crystal, symmetry, method, enthalpy of formation [eV atom⁻¹]
Ag3AuO2, C2/m, r2SCAN+rVV10, -0.1